Simulation summary

1. LaAsO3 (P2_1/c, No. 14): DFT-r2SCAN energy above the ground-state hull 0.0 meV per atom, crystal binding energy relative to isolated atoms 5.73 eV atom⁻¹, mass density 5.74 g/cm^3